[r²SCAN+U] tetragonal lithium iron fluoride LiFe2F6 in P42nm, tetragonal, temperature: 300 K: frequency below which heat is carried (50%) = 70 cm-1, frequency below which heat is carried (90%) = 171 cm-1
[r²SCAN with spin–orbit coupling] monoclinic C7H5N3O in P21/c, monoclinic: valence spin splitting = 0.00 meV, valence spin splitting coefficient α = 0.00 eV Å, conduction spin splitting = 0.00 meV, conduction spin splitting coefficient α = 0.00 eV Å
[HSE] tetragonal lithium beryllium iodide Li2BeI4 in I-42m, tetragonal: computed least direct gap = 5.31 eV, computed band gap with spin-orbit coupling = 4.95 eV, computed least direct gap with spin-orbit coupling = 4.95 eV
[LDA] orthorhombic BSe in Fmm2, orthorhombic, two-dimensional crystal, 1 layer thick: surface electron affinity = 3.30 eV
[PBEsol+DMFT] monoclinic vanadium tungsten nitride VW2N3 in Cm, monoclinic: computed band gap = 0.00 eV
[r²SCAN] tetragonal radium zinc nitride Ra2ZnN2 in I4/mmm, tetragonal: distance to the next valence band = 0.06 eV
[r²SCAN] Ba2ZnWO6 in Fm-3m: electrons per atom (filled shells, O 2p) = 5.1, band centre from the valence band top (filled shells, O 2p) = -1.99 eV
[r²SCAN+rVV10] hexagonal Br3La in P63/m, hexagonal, temperature: 600 K: lattice thermal conductivity = 0.96 W/(m K), isotopically pure lattice thermal conductivity = 0.96 W/(m K), lattice thermal conductivity in 100 nm grains = 0.87 W/(m K), lattice thermal diffusivity = 0.72 mm²/s, isochoric heat capacity = 1.33 MJ/(m³ K), heat capacity weighted anharmonic linewidth percent of frequency = 5.0
[r²SCAN] cubic BaPbO3 in Pm-3m: electrons per atom (filled shells, O 2p) = 5.1, band centre from the Fermi level (filled shells, O 2p) = -1.49 eV
[r²SCAN+U+rVV10 shifted to the HSE06 gap] NiS2O6 in R3: refractive index at 589 nm (across c) = 1.77, refractive index at 589 nm (along c) = 1.70
[r²SCAN+rVV10] tetragonal rubidium sodium sulfide RbNaS in P4/nmm, tetragonal, (001) face, Rb termination above S, from the bulk band edges: surface electron affinity = 0.07 eV
[r²SCAN] tetragonal intermetallic Mg2HfZr9 in P4/mmm, tetragonal: elastic constant (C11) = 121 GPa, elastic constant (C12) = 71.0 GPa, elastic constant (C13) = 64.1 GPa, elastic constant (C33) = 122 GPa, elastic constant (C44) = 52.2 GPa, elastic constant (C66) = 60.1 GPa